We ran r2SCAN+D3(BJ) on GaSe (space group C2/m) and found that its volume of the unit cell (8 atoms) is 200.9 Å³. When rhombohedral Li₂SbPO₆ (space group R3̄) is calculated with DFT-PBEsol, the volume of the unit cell (hexagonal axes) is 265.3 Å³ and the number of formula units Z is 3.